crystal & symmetry & case & functional & remark & result \\
\hline
Ga$_{17}$As$_{15}$ & I$\bar{4}$3m, #217 & (110) slab & r²SCAN & on the Ga5As3 side of (110), next to As and Ga & barrier to splitting gaseous H2 in r2SCAN 0.56 eV; barrier to splitting adsorbed H2 in r2SCAN 0.64 eV; transition-state energy for splitting H2 in r2SCAN 0.56 eV; energy of H2's fragments side by side in r2SCAN 0.05 eV \\
Zr$_{5}$In$_{4}$C$_{4}$ & P$\bar{3}$m1, #164 & (0001) slab & r²SCAN & on (0001), next to In & barrier to splitting gaseous H2 in r2SCAN 1.49 eV; transition-state energy for splitting H2 in r2SCAN 1.49 eV \\